Calculated properties

Within r²SCAN, tetragonal Ni2Pt3Ag (P4/mmm, #123) is found to have a Ni 3d PDOS at EF (states/eV/Ni atom) of 1.23, a Pt 5d PDOS at EF (states/eV/Pt atom) of 0.57 and an Ag 4d PDOS at EF (states/eV/Ag atom) of 0.098.
Within HSE06, the (101) monoclinic Sb2F7 surface (P21/m, #11) (outermost layer F, subsurface 3 F, from the bulk band edges) is found to have a surface electron affinity of 3.70 eV.
MgScVO4 (C2/m) was studied in r2SCAN+U shifted to the HSE06 gap, where its direct absorption onset at α = 1 μm⁻¹ equals 3.12 eV, its calculated excess of the optical onset over the energy gap equals 0.07 eV, its direct absorption onset at α = 10 μm⁻¹ equals 3.12 eV, its 589 nm absorption coefficient due to k-conserving transitions equals 0.00 per μm and its η_max of an ideal 0.5 μm thick solar cell (direct transitions only) equals 2.5 %.
Within r²SCAN, ScMgZrZn (P4mm) is found to have a Sc 3d PDOS at EF (states/eV/Sc atom) of 0.71, a Zr 4d PDOS at EF (states/eV/Zr atom) of 0.79 and a Zn 3d PDOS at EF (states/eV/Zn atom) of 0.008.
tetragonal Y2Pd12BiSb (I4/mmm, #139) was studied in r²SCAN, where its cell volume per atom equals 17.0 Å³ per atom.
Within HSE06, Nb incorporated on the Ta sublattice in double perovskite Sr2AlTaO6 (Fm-3m, #225) (sublattice concentration 1/4) is found to have a calculated width of the largest electronic gap close to EF of 4.933 eV and a calculated E_gap (HOMO-LUMO) of 4.933 eV.
Within MS0, the (0001) hexagonal Nb3Se4 surface (P63/m, #176) (t_film = 8.6 Å) (remark: doubtful: it includes the strain energy of another functional's geometry) is found to have a surface energy σ of 1.05 J/m2.
triclinic Co3Mn3Nb2O16 (P1, #1) was studied in r2SCAN+U, where its elastic tensor component C11 equals 257 GPa, its elastic tensor component C12 equals 88.8 GPa, its elastic tensor component C13 equals 82.7 GPa, its elastic tensor component C22 equals 264 GPa, its elastic tensor component C23 equals 85.9 GPa and its elastic tensor component C33 equals 211 GPa.
Within r²SCAN, tetragonal ordered Ni3In0.5Al0.5 (P4/mmm, #123) is found to have a perceptual lightness L* of 85, an a* value of -3 and a chroma in the CIE L*a*b* colour space of 8.
Within r²SCAN, a random alloy of CuCo0.5Ti1.5S4 (Fd-3m, #227) is found to have an alloy mixing energy E_mix of 16.8 meV atom⁻¹, an Ω (regular solution model) of 0.314 eV per shared site, a net magnetic spin moment μ_spin of 0.07 μ_B/atom, a mass per unit volume of 4.05 g/cc and a unit-cell volume increase over the Vegard value of 0.7 %.
a-TiZrNbSiOx (Ti:Zr:Nb:Si = 38:30:19:13) was studied in r2SCAN+rVV10 (remark: a learned potential made the glass), where its Cahill-Pohl minimum thermal conductivity at room temperature equals 1.0 W/(m·K), its high-T Cahill-Watson-Pohl minimum thermal conductivity equals 1.2 W/(m·K), its P-wave velocity VP equals 5.57 km s⁻¹ and its transverse acoustic velocity equals 3.00 km s⁻¹.
orthorhombic NbWIrPt (Pmmm, #47) was studied in r²SCAN, where its perceptual lightness L* equals 81, its a* value equals 0.00, its CIELAB b* (+ yellow, − blue) equals 0.00 and its chroma in the CIE L*a*b* colour space equals 0.00.
Within r²SCAN, the (0001) ilmenite-type MgGeO3 surface (R-3, #148) is found to have a surface energy σ of 1.14 J/m2.
orthorhombic Er2ReC2 (Pnma, #62) was studied in r²SCAN, where its elastic tensor component C11 equals 265 GPa, its elastic tensor component C12 equals 57.9 GPa, its elastic tensor component C13 equals 85.8 GPa, its elastic tensor component C22 equals 307 GPa, its elastic tensor component C23 equals 67.5 GPa and its elastic tensor component C33 equals 244 GPa.
Within r2SCAN with HSE06 band edges, F incorporated on the S sublattice in orthorhombic AgInS2 (Pna21, #33) (lattice site 4a (0.09 0.13 0.38), growth environment most favourable for its incorporation) (remark: further charges may be stable) is found to have a defect formation energy at the valence band maximum (q = +1) of -0.06 eV and a defect formation energy at the valence band maximum (q = -1) of 2.98 eV.
Holes in tetragonal Sr4BiNTe (I4mm, #107) was studied in r2SCAN+SOC (remark: The undoped crystal's own electrons and holes change the coefficient by 10 μV/K or more up to 10¹⁸ per cm³ at 900 K, and the second set's often at heavier doping and lower temperature too. Those values hang on the gap, and on giving electrons and holes the same relaxation time. r2SCAN usually makes a gap too narrow. HSE06 gives these bands a gap of 0.94 eV), where its Seebeck coefficient at 600 K and a carrier concentration of 1e+18 cm⁻³ equals 526 uV/K, its Seebeck coefficient at 600 K and a carrier concentration of 1e+19 cm⁻³ equals 334 uV/K, its Seebeck coefficient at 600 K and a carrier concentration of 1e+20 cm⁻³ equals 166 uV/K and its Seebeck coefficient at 600 K and a carrier concentration of 1e+21 cm⁻³ equals 73 uV/K.